{"formula": "1L-hafnium nitride chloride/1L-W0.5Mo0.5Te2", "xc": "r²SCAN+rVV10", "interfacial binding energy (E_b) [meV/Å^2]": 14.34, "vertical distance between the layers [Å]": 3.589, "interface dipole barrier [eV]": -0.122}
{"formula": "P42/mbc PdSe(100) on R3m InSe(0001)", "xc": "r²SCAN+rVV10", "ideal work of separation [J/m²]": 0.39, "d_min (film–substrate) [Å]": 2.63, "potential step due to the interface dipole [eV]": 0.31}
{"formula": "Sc4RuIr2", "sg": "R-3m, #166", "xc": "r²SCAN", "bulk elastic modulus [GPa]": 132}
{"formula": "Mg3WN4(1 1 0) surface", "sg": "Pmn21, #31", "case": "Mg termination above N and Mg, from the bulk band edges", "xc": "HSE06", "E_vac − E_CBM [eV]": 0.56}